Calculated properties

Formula  Space group  Method  Result
TlMgSbI$_{6}$  P312, trigonal  r²SCAN+rVV10  shortest Mg–I distance 2.92 Å; shortest Sb–I distance 3.03 Å; shortest Tl–I distance 3.42 Å
matlockite (PbClF)  P4/nmm  DFT (r2SCAN)  shortest Pb–F distance 2.53 Å; shortest Pb–Cl distance 3.09 Å
RbMg2Cd2Sb3  Pmmm  r²SCAN+rVV10  shortest Cd–Sb distance 2.83 Å; shortest Mg–Sb distance 2.86 Å; shortest Rb–Sb distance 3.94 Å
LaRu$_{2}$GeN  Cmcm, orthorhombic  DFT (r2SCAN)  shortest Ru–N distance 1.87 Å; shortest Ru–Ge distance 2.54 Å; shortest La–N distance 2.75 Å
LiPdPSe$_{4}$  I4/mcm, tetragonal  DFT (r2SCAN)  shortest P–Se distance 2.22 Å; shortest Pd–Se distance 2.46 Å; shortest Li–Se distance 3.12 Å
Ca$_{2}$AgIn  P4/mmm, tetragonal  DFT (r2SCAN)  shortest Ca–Ag distance 3.26 Å; shortest Ca–In distance 3.26 Å
Dy$_{4}$GaSbS$_{9}$  Aea2, orthorhombic  DFT (r2SCAN)  shortest Ga–S distance 2.27 Å; shortest Sb–S distance 2.45 Å; shortest Dy–S distance 2.68 Å
ordered InSb$_{0.75}$As$_{0.25}$  P$\bar{4}$3m, cubic  r²SCAN+rVV10  shortest In–As distance 2.68 Å; shortest In–Sb distance 2.81 Å